First-principles data

| Crystal | Symmetry | Method | Result |
|---|---|---|---|
| orthorhombic O₃SrZn₂ | Cmc2₁ | r²SCAN | orientationally averaged coefficient of linear thermal expansion αL at 300 K from fully quasiharmonic r²SCAN calculations 5.2 ppm/°C; proportion of the positive part of the thermal expansion coefficient α at 300 K cancelled by phonons with Grüneisen parameter γ < 0, from the r2SCAN functional 20 %; r²SCAN coefficient of thermal expansion along the direction of lowest expansion at 300 K -3.3 ppm/°C; largest principal thermal expansion coefficient at 300 K calculated with r2SCAN 15.6 ppm/°C; minimum axial CTE at 300 K (r2SCAN) -3.3 ppm/°C |
| hexagonal B₄Be₄Nb₃Ta | P6̄m2 | r²SCAN | orientationally averaged coefficient of linear thermal expansion αL at 300 K from fully quasiharmonic r²SCAN calculations 5.4 ppm/°C; proportion of the positive part of the thermal expansion coefficient α at 300 K cancelled by phonons with Grüneisen parameter γ < 0, from the r2SCAN functional 0.00 %; r²SCAN coefficient of thermal expansion along the direction of lowest expansion at 300 K 4.9 ppm/°C; largest principal thermal expansion coefficient at 300 K calculated with r2SCAN 6.2 ppm/°C |